DFT results

Rb4BiH in Cmcm, no. 63; r²SCAN+rVV10 shifted to the HSE06 gap; static refractive index n(0): 2.52; ε∞: 6.34; optical constant n at 589 nm: 2.40; birefringence in the long-wavelength limit: 0.086; birefringence Δn at 589 nm: 0.249; E_onset (direct absorption, α = 1/μm): 1.32 eV
Ti5NbC3 in P31m; r²SCAN; lowest optical phonon frequency at Γ (imaginary shown as negative): 197.7 cm⁻¹
CoPt14Cu in Amm2, no. 38; r²SCAN; abs(m_spin) on Co (SOC): 2.33 μB
SnSb2Te4 in P2/m, no. 10, (100) slab; r²SCAN+rVV10; surface IP: 4.6 eV
Lu4Hf3O12 in P-1, at 600 K; r²SCAN; frequency below which phonons contribute 50% of κL in 100 nm grains: 63 cm⁻¹; frequency below which phonons contribute 90% of κL in 100 nm grains: 225 cm⁻¹
ZrSe2 in R-3m, no. 166; r²SCAN+rVV10; calculated density: 5.23 g/cm3; energy of cohesion: 5.35 eV per atom; vs measured: ZrSe2 (P-3m1): density = 5.47 g/cm³, cohesive energy = 5.09 eV per atom (heats of formation)
MgHgTe2 in P-4m2, no. 115; r²SCAN+rVV10; frequency of the highest phonon mode: 277 cm⁻¹; frequency of the highest longitudinal optical (LO) mode at the Γ point: 277 cm⁻¹; phonon band centre: 122 cm⁻¹; θD (from mean phonon frequency): 234 K; largest gap in the phonon spectrum: 92 cm⁻¹; phonon zero-point energy EZP: 22.7 meV/atom
In8N5P3 in Pm, no. 6, point defect V_In⁰ (site 2 of 8), supercell of 32 atoms; HISS (remark: doubtful: a label or description may not fit the structure that was computed); density of states within about 0.4 eV of the Fermi energy: 0.083 states/eV per atom